DFT results

Cs2SrFeBr6 (C2/m) by r²SCAN+U+rVV10 → hole mass along the a-axis 12 m0, hole effective mass along b 37 m0, hole effective mass along c 46 m0
NaInSnF6 (P42nm) by r²SCAN → basal-plane hole effective mass 2.1 m0, hole effective mass along c 16 m0
AgMnS2 (P-1) by r²SCAN → m_h* (16° from b) 0.49 m0, effective hole mass along a direction tilted 16° from the normal to the b–c plane 0.85 m0, hole effective mass at 12 degrees from the direction perpendicular to the ab plane 1.4 m0
CsLaHgS3 (Cmcm) by r²SCAN+rVV10 → hole effective mass along b 1.6 m0, hole mass along the a-axis 2.5 m0, hole effective mass along c 3.6 m0
ZnTi2(PO4)3 (R-3c) by r²SCAN+U → basal-plane hole effective mass 9.9 m0, hole effective mass along c 3.6 m0
Cs2NpBr2Cl4 (I4/mmm) by r²SCAN+rVV10 → basal-plane hole effective mass 10 m0, hole effective mass along c 7.0 m0
C14H18Br2N2 (P1) by r²SCAN+rVV10 → hole mass m_h at 7 degrees from [110] 7.8 m0, m_h* (19° from a) 30 m0
Tl2AgNp3O12 (R-3m) by r²SCAN → basal-plane hole effective mass 3.4 m0, hole effective mass along c 3.9 m0